formula & symmetry & case & functional & median optical excitation energy [eV] \\
\hline
ordered Sn$_{0.5}$Ge$_{0.5}$Se$_2$ & P222$_1$ & 4 + 4 superlattice & r2SCAN & 4.960 \\
MgGeIn$_2$O$_5$ & P3m1 & - & rev-vdW-DF2 & 5.319 \\
GeH4 & C2/c & - & G0W0+BSE & 5.896 \\
Th$_4$N$_2$Bi$_2$SO & C222 & - & v2-sregTM & 2.255 \\
Al3B3N3SbP2 & P31m & - & r2SCAN & 5.845 \\
SiSe$_2$ & Ibam & - & PBEsol+D3(BJ) & 6.104 \\
Ti3Si4C7 & R3m & at 3 GPa & r2SCAN & 4.315 \\